Calculated properties

orthorhombic stannous oxide (Pmn2$_1$, orthorhombic) / rev-vdW-DF2 / volume of the unit cell: 76.15 Å³ / number of formula units Z: 2 / volume per atom: 19.04 Å³
tetragonal Co$_6$AlTi (P4/mmm, tetragonal) / MACE-MPA-0 (machine-learned potential) / volume of the unit cell (8 atoms): 92.67 Å³ / volume per atom: 11.58 Å³
YAgTeS (P3m1) / r²SCAN+rVV10 / volume of the unit cell: 109.1 Å³ / number of formula units Z: 1
monoclinic Mo$_2$WNbC$_2$ (P2$_1$, monoclinic) / SevenNet-l3i5 (machine-learned potential) / volume of the unit cell: 156.3 Å³ / number of formula units Z: 2